V2Si2O9 (space group P-3m1) by PBE -> cell volume V 232.2 Å³, number of atoms in the cell 13
Zr$_{2}$V$_{2}$Si$_{3}$ (space group C2/m, monoclinic) by r²SCAN -> unit cell volume (14 atoms) 222.3 Å³, volume per atom 15.88 Å³
KMnCl2F2 (space group C2/m) by r²SCAN -> unit-cell volume 247.7 Å³, number of formula units Z 2
Hg$_{2}$Zn$_{2}$(SO$_{4}$)$_{3}$ (space group Cc, monoclinic) by r2SCAN+rVV10 -> unit cell volume (Z = 4) 994.1 Å³, volume per atom 13.08 Å³
Co$_{2}$GaBiO$_{6}$ (space group R3, rhombohedral) by PBEsol (remark: not the ground state) -> unit cell volume (hexagonal axes) 314.3 Å³, number of atoms in the cell 30
Al$_{5}$P$_{4}$As (space group I$\bar{4}$m2, tetragonal) by PBEsol -> unit cell volume 418.7 Å³, number of formula units Z 2
LaIrCo2 (space group C2/m) by HSE06 -> unit cell volume 158.5 Å³, number of formula units Z 2
B2NP (space group P3m1) by LDA -> conventional cell volume 34.04 Å³, number of formula units Z 1
AuCuAg (space group P3m1, trigonal) by PBEsol -> unit cell volume (3 atoms) 45.56 Å³
CaIr$_{2}$B$_{2}$ (space group Fddd, orthorhombic) by PBEsol -> conventional cell volume 578.9 Å³, number of atoms in the cell 40, volume per atom 14.47 Å³
Ag$_{3}$In(PO$_{4}$)$_{2}$ (space group C2/m, monoclinic) by r²SCAN -> volume of the conventional unit cell 353.6 Å³, number of formula units Z 2
Bi$_{2}$GaInS$_{6}$ (space group P$\bar{6}$m2, hexagonal) by SevenNet-0 (machine-learned potential) -> cell volume 251.9 Å³, number of formula units Z 1
Co$_{4}$B$_{3}$ (space group C2/c, monoclinic) by PET-OMat-S (machine-learned potential) -> volume of the unit cell (28 atoms) 231.6 Å³
Rb$_{3}$BiCd$_{2}$O$_{6}$ (space group C2/m, monoclinic) by r²SCAN -> unit cell volume (Z = 2) 392.4 Å³
InNbO4 (space group Cmcm) by PBEsol -> volume of the unit cell 354.5 Å³, number of formula units Z 4
La4Re6O19 (space group I23) by r²SCAN -> conventional cell volume (58 atoms) 742.4 Å³
Sc$_{2}$TiRh$_{3}$ (space group Cmmm, orthorhombic) by r²SCAN -> cell volume (Z = 2) 191.8 Å³
LiKHgTe (space group F$\bar{4}$3m, cubic) by PBEsol -> cell volume V 448.8 Å³, number of atoms in the cell 16
Ca2HfTiO6 (space group P21/c) by r²SCAN -> cell volume V 238.4 Å³, number of atoms in the cell 20
bcc iridium by PBEsol -> conventional cell volume (2 atoms) 29.10 Å³
LaRhGe$_{3}$ (space group I4mm, tetragonal) by PBE -> volume of the unit cell 206.0 Å³, number of formula units Z 2
Nb2CoGa3 (space group P63/mmc) by r²SCAN -> cell volume V 174.7 Å³, number of atoms in the cell 12
KTiO3 (space group C2/m) by HSEsol+SOC -> unit cell volume (Z = 4) 238.5 Å³
Ag (space group Fm-3m) by PBEsol (remark: doubtful) -> unit cell volume 66.52 Å³, number of atoms in the cell 4